{"compound": "ordered HfS₀.₅Se₀.₅Te", "space_group": "Pmm2", "system": "P = 1.5 GPa", "method": "DFT-r2SCAN", "calculated E_g [eV]": 0.0}